Calculated properties

* C₂SiZr (space group P6₃mc): DFT (PBEsol) conventional cell volume (8 atoms) 104.8 Å³
* AgAsSr (space group P4/nmm): r2SCAN+rVV10 conventional cell volume (Z = 2) 144.7 Å³, volume per atom 24.12 Å³
* CsHgScI6 (space group P2/m): rev-vdW-DF2 conventional cell volume (Z = 1) 394.5 Å³, volume per atom 43.83 Å³
* PtTe₅ (space group P-3m1): r2SCAN+rVV10 conventional cell volume 171.4 Å³, number of atoms in the cell 6, volume per atom 28.57 Å³